Computed values

Task: estimate the r2SCAN meta-GGA result for Ca3BO3As [P63/mmc, #194].
Answer: total magnetic moment per formula unit 0.00 μB

Task: estimate the r2SCAN+rVV10 result for PrRbTe4 [P4/nbm, #125] (remark: 4f moments left out).
Answer: total magnetic moment 0.00 μB per formula unit

Q: What does r2SCAN+U give for Sr4FeRuO8 [Cmmm]?
A: The magnetic moment per formula unit is 0.00 μB.

Q: What does r2SCANh give for Ga7Bi24BO48 [Cm, #8]?
A: The magnetic moment is 0.00 μB/formula unit.

Task: estimate the r2SCANh result for NiCsC2N2Br [I4/mmm, #139] (remark: other calculations of this phase find no net moment).
Answer: magnetic moment 1.00 μB/formula unit

Q: What does r2SCAN meta-GGA give for V2O11Se2 [C2/c, #15]?
A: The magnetic moment per formula unit is 0.00 μB.

Task: estimate the r2SCAN meta-GGA result for BaMg3Ga2Ge2O10Cl2 [P-1].
Answer: total spin moment 0.00 μB/formula unit

Task: estimate the r2SCAN meta-GGA result for MgSiO3 [Pbcn, #60].
Answer: total spin moment per formula unit 0.00 μB

Q: What does r2SCAN meta-GGA give for KMg3Ga8 [P3m1]?
A: The magnetic moment is 0.00 μB per formula unit.

Q: What does r2SCAN meta-GGA give for IrCa2Si3 [P6/mmm, #191]?
A: The magnetic moment per formula unit is 0.00 μB.

Task: estimate the r2SCAN meta-GGA result for CaMgAsO5H [P212121, #19].
Answer: total magnetic moment 0.00 μB/formula unit

Task: estimate the HSE06 hybrid DFT result for NiMg7O8 [P4/mmm, #123] (remark: other calculations of this phase find no net moment).
Answer: total magnetic moment per formula unit 2.00 μB

Task: estimate the optB86b-vdW result for Ga3Ba4Si [Pmm2, #25].
Answer: net magnetic moment 0.00 μB per formula unit

Q: What does optB86b-vdW give for BiAc2I2 [R3m, #160]?
A: The magnetic moment per formula unit is 0.00 μB.

Q: What does r2SCAN+rVV10 give for NiRb2H6 [Fm-3m, #225]?
A: The magnetic moment per formula unit is 0.00 μB.

Task: estimate the r2SCAN meta-GGA result for Zr3S2 [P-62m, #189].
Answer: total magnetic moment 0.00 μB per formula unit

Q: What does r2SCAN+rVV10 give for Sn2Hf5Se12 [C2/m, #12]?
A: The net moment per formula unit is 0.00 μB.

Task: estimate the r2SCAN meta-GGA result for IrSr8Ba6 [R-3, #148].
Answer: magnetic moment 0.61 μB per formula unit

Task: estimate the r2SCAN+rVV10 result for PtLa [Cmcm, #63].
Answer: total magnetic moment 0.00 μB per formula unit

Task: estimate the r2SCAN+rVV10 result for RhSrBaO4 [I4mm, #107].
Answer: total spin moment 1.03 μB per formula unit

Task: estimate the r2SCAN meta-GGA result for Y3SiN4H [P63mc, #186].
Answer: total magnetic moment per formula unit 0.00 μB

Q: What does DFT-LDA give for AlFeRuCr [F-43m, #216] (remark: another spin order may be lower)?
A: The magnetic moment per formula unit is 0.83 μB.

Task: estimate the vdW-DF result for MgMnTe2 [Pmn21] (remark: not the ground state).
Answer: magnetic moment 5.0 μB/formula unit

Task: estimate the r2SCAN meta-GGA result for Co3Al3Si4 [Im-3m].
Answer: total magnetic moment per formula unit 0.00 μB

Q: What does r2SCAN meta-GGA give for NdPdTl [P-62m] (remark: 4f moments left out)?
A: The magnetic moment is 0.00 μB per formula unit.

Q: What does PBE+U give for Co6La2Ba4O13 [Fmmm, #69]?
A: The magnetic moment per formula unit is 0.00 μB.

Q: What does PBE+U give for FeNaRbO2 [C2/c, #15]?
A: The total magnetic moment is 0.00 μB per formula unit.

Task: estimate the DFT (PBEsol) result for Zr3HfN2 [P-3m1, #164].
Answer: total spin moment 0.00 μB per formula unit

Q: What does r2SCAN meta-GGA give for YLi3B2N4 [P-3m1, #164]?
A: The magnetic moment per formula unit is 0.00 μB.

Q: What does DFT (PBE) give for AgKCl4 [I4/mcm, #140]?
A: The magnetic moment is 0.00 μB/formula unit.

Task: estimate the r2SCAN meta-GGA result for RuMnTi2 [P4/mmm, #123].
Answer: total spin moment per formula unit 0.67 μB

Q: What does DFT (PBE) give for TiPt3 [I4/mmm]?
A: The total magnetic moment is 0.00 μB per formula unit.